Simulation summary

1. As1 Ir1 S1 (Pmn2$_{1}$, No. 31): r2SCAN V/N 16.9 Å³/atom
2. In3AlAs4 (Pmm2): PBEsol V/N 26.7 Å³/atom